First-principles data

At the DFT-LDA level, ordered AgI0.75Cl0.25 in #221 shows a unit cell volume (8 atoms) of 195.2 Å³. According to SevenNet-l3i5 (machine-learned potential), SnCN2 in #194 has a unit cell volume (8 atoms) of 134.8 Å³. At the r²SCAN+rVV10 level, Ag2LiNaTe2 in #26 shows a unit cell volume (12 atoms) of 282.7 Å³ and a volume per atom of 23.56 Å³. According to r2SCAN meta-GGA, ZrCu5 in F-43m has a unit cell volume (24 atoms) of 318.7 Å³.